intermetallic ScCu2Zn9 in P6/mmm, No. 191 by DFT-r2SCAN → on-site magnetic moment m_Sc 0.15 Bohr magnetons